Computed values

Crystal	Symmetry	Theory	ΔEf per O atom (RPA) [eV]
pyrochlore Y2Hf2O7	Fd-3m	derived from the RPA on formation and cohesion (on r²SCAN's orbitals)	-6.04